Simulation summary

Calculations on YInN2 [P3m1, trigonal] with SevenNet-0 (machine-learned potential) yield a conventional cell volume (Z = 3) of 207.3 Å³.